{"formula": "V3B4C", "sg": "P63/mmc", "xc": "DFT-r2SCAN", "density [g/cm³]": 5.36, "energy above competing phases [meV/atom]": 76, "cohesive energy [eV/atom]": 6.49, "states at Fermi level [per eV per atom]": 0.43}
{"formula": "zinc-blende HgTe", "case": "at a pressure of 2 GPa", "experimental value": "HgTe (F-43m) at ambient pressure: longitudinal speed of sound 2.76 km/s (298 K); HgTe (zinc blende, F-43m) at ambient pressure: Debye temperature 142 K (from elastic constants)", "xc": "DFT-PBEsol", "longitudinal speed of sound in a polycrystal [km/s]": 2.926, "transverse speed of sound in a polycrystal [km/s]": 1.261, "elastic Debye temperature [K]": 131.8}